Simulation summary

Within r2SCAN+U, Mn3Ga2O8 (#12) is found to have an average phonon frequency of the Mn atoms of 304 cm-1, an average phonon frequency of the Ga atoms of 232 cm-1 and an average phonon frequency of the O atoms of 477 cm-1.

Within r2SCAN meta-GGA, KLuO2 (#166) is found to have an average phonon frequency of the K atoms of 152 cm-1, an average phonon frequency of the Lu atoms of 137 cm-1 and an average phonon frequency of the O atoms of 379 cm-1.

Within r2SCAN meta-GGA, SrAlTaO5 (C2/c) is found to have an average phonon frequency of the Sr atoms of 138 cm-1, an average phonon frequency of the Al atoms of 472 cm-1, an average phonon frequency of the Ta atoms of 182 cm-1 and an average phonon frequency of the O atoms of 459 cm-1.

Within r2SCAN meta-GGA, Y5Ir2O12 (#12) is found to have an average phonon frequency of the Y atoms of 182 cm-1, an average phonon frequency of the Ir atoms of 191 cm-1 and an average phonon frequency of the O atoms of 422 cm-1.

MnO2 (P42/m) was studied in r2SCAN+U, where its average phonon frequency of the Mn atoms equals 341 cm-1 and its average phonon frequency of the O atoms equals 501 cm-1.

Within r2SCAN+rVV10, Sb4Te3 (R-3m) is found to have a mean phonon frequency of 92 cm-1, a Debye temperature from the mean lattice vibrational frequency of 177 K, a width of the widest forbidden frequency range between phonon bands of 0 cm-1, a zero-point energy of 17.2 meV/atom and a specific heat at constant volume at 298 K of 0.197 J/(g K).

TmBi2O4Br (#123) was studied in r2SCAN meta-GGA, where its average phonon frequency of the Tm atoms equals 123 cm-1, its average phonon frequency of the Bi atoms equals 116 cm-1, its average phonon frequency of the O atoms equals 398 cm-1 and its average phonon frequency of the Br atoms equals 86 cm-1.

fluorite-type PtGa2 (Fm-3m) was studied in r2SCAN meta-GGA, where its average phonon frequency of the Pt atoms equals 96 cm-1 and its average phonon frequency of the Ga atoms equals 150 cm-1.

Within r2SCAN meta-GGA, LaPd2Si2 (#139) is found to have an average phonon frequency of the La atoms of 113 cm-1, an average phonon frequency of the Pd atoms of 109 cm-1 and an average phonon frequency of the Si atoms of 269 cm-1.

Within r2SCAN meta-GGA, Ca2ZrS4 (Pbam) is found to have an average phonon frequency of the Ca atoms of 173 cm-1, an average phonon frequency of the Zr atoms of 143 cm-1 and an average phonon frequency of the S atoms of 229 cm-1.

Ag2CdSiTeS3 (Cm) was studied in r2SCAN meta-GGA, where its average phonon frequency of the Ag atoms equals 69 cm-1, its average phonon frequency of the Cd atoms equals 90 cm-1, its average phonon frequency of the Si atoms equals 360 cm-1, its average phonon frequency of the Te atoms equals 111 cm-1 and its average phonon frequency of the S atoms equals 252 cm-1.

ZnNi9O10 (#2) was studied in r2SCAN+U, where its average phonon frequency of the Zn atoms equals 184 cm-1, its average phonon frequency of the Ni atoms equals 230 cm-1 and its average phonon frequency of the O atoms equals 413 cm-1.

SrTa4O11 (P6322) was studied in r2SCAN meta-GGA, where its average phonon frequency of the Sr atoms equals 151 cm-1, its average phonon frequency of the Ta atoms equals 179 cm-1 and its average phonon frequency of the O atoms equals 461 cm-1.

ordered HfSe1.5S0.5 (#164) was studied in r2SCAN+rVV10, where its average phonon frequency of the Hf atoms equals 109 cm-1, its average phonon frequency of the Se atoms equals 158 cm-1 and its average phonon frequency of the S atoms equals 256 cm-1.

alpha-quartz GeO2 was studied in r2SCAN meta-GGA, where its average phonon frequency of the Ge atoms equals 300 cm-1 and its average phonon frequency of the O atoms equals 493 cm-1.

Within r2SCAN+U+rVV10, Cs3W2Cl9 (#194) is found to have an average phonon frequency of the Cs atoms of 57 cm-1, an average phonon frequency of the W atoms of 124 cm-1 and an average phonon frequency of the Cl atoms of 178 cm-1.